Simulation summary

According to DFT-r2SCAN, SrCoSi$_{6}$ (No. 123) (on the lattice of SrCoAl6) has a mean nearest-neighbor separation of 2.568 angstrom and an average distance from the Si site to its first coordination shell of 2.678 angstrom.